First-principles data

Task: estimate the r2SCAN result for CoInSn (F-43m).
Answer: reflectance (450 nm) 59 %, reflectance (550 nm) 52 %, reflectance (633 nm) 54 % and reflectance (650 nm) 55 %

Task: estimate the r2SCAN+U shifted to the HSE06 gap result for PbBi2NiO6 (R3).
Answer: refractive index at 589 nm (across c) 2.59 and refractive index at 589 nm (along c) 2.50

Q: What does PBEsol give for SrYZn2Ga2 (P-3m1)?
A: The lowest optical phonon at the zone centre (negative if imaginary) is 83.88 cm⁻¹, the resistivity from phonons at 300 K (in the basal plane) is 24.13 μΩ cm, the resistivity from phonons at 300 K (along c) is 47.45 μΩ cm, the electron-phonon coupling constant λ is 0.361 and the electrons' mean free path at 300 K is 7.768 nm.

Task: estimate the r2SCAN result for delta-WN (P-6m2) (+1% biaxial strain in the (10-10) plane).
Answer: lowest optical phonon at the zone centre (negative if imaginary) 447.0 cm⁻¹

Task: estimate the r2SCAN+rVV10 result for Te0.39Sb0.36Se0.25 glass (remark: a learned potential made the glass; its conductivities tend to be high).
Answer: Cahill-Pohl minimum thermal conductivity at 300 K 0.24 W/(m K), Cahill-Pohl minimum thermal conductivity at high temperature 0.25 W/(m K), longitudinal speed of sound 2.24 km/s and transverse speed of sound 1.18 km/s

Q: What does r2SCAN give for a (110)-oriented surface of NbPt (Pmmm)?
A: The work function is 4.65 eV.

Task: estimate the r2SCAN result for NaCaBe2(BO3)2F (Cc).
Answer: largest Pockels coefficient 1.14 pm/V, largest n3r 4.74 pm/V and largest n3r over the permittivity along the field 0.60 pm/V

Task: estimate the r2SCAN result for SrPd5P2 (Immm).
Answer: reflectance (450 nm) 43 %, reflectance (550 nm) 47 %, reflectance (633 nm) 46 % and reflectance (650 nm) 46 %

Task: estimate the r2SCAN result for La5Pd5Ag2 (C2/m).
Answer: electrons per atom (filled shells, Ag 4d) 9.7 and band centre from the Fermi level (filled shells, Ag 4d) -5.37 eV

Q: What does r2SCAN+U give for Cu3Fe(PO4)4 (Pm)?
A: The gap slope with pressure is -5.8 meV/GPa, the calculated gap slope with log volume is 0.22 eV, the calculated least direct gap slope with log volume is 0.22 eV, the log moment slope with log volume is 0.02 and the hydrostatic bulk modulus is 37.6 GPa.

Task: estimate the r2SCAN result for Ir2MnAl (P4/mmm).
Answer: magnetic moment 0.00 μB/atom

Q: What does r2SCAN+rVV10 give for C10H12ClNO3S (P-1)?
A: The quadrupole coupling size (S) is 9.27 MHz, the highest NQR line (S) is 4.64 MHz, the field gradient Vzz (Cl) is 36.2 ×10²¹ V/m², the field gradient's asymmetry (Cl) is 0.15, the quadrupole coupling size (Cl) is 71.5 MHz and the highest NQR line (Cl) is 35.9 MHz.

Task: estimate the r2SCAN+D3(BJ) result for a sheet of PH4I (P4/nmm) (3 layers).
Answer: cleavage energy 0.90 J/m2

Q: What does DD-RSH-CAM give for a vacant O site (Va_O) in CaHfTi2O7 (P-1) (Wyckoff 2i, at 0.07 0.22 0.79 in direct coordinates) (remark: further charges may be stable)?
A: The transition level above valence band (+2/+1) is 4.55 eV, the transition level above valence band (+1/0) is 5.25 eV and the transition level below conduction band (+1/0) is 0.60 eV.

Q: What does r2SCAN give for PtRhB2 (I-4m2) (external pressure of 1.5 GPa)?
A: The volume is 13.3 Å³/atom.

Q: What does isotropic Eliashberg theory in r2SCAN give for TbCoSi2 (Cmcm)?
A: The superconducting temperature by isotropic Eliashberg theory is 1.1 K.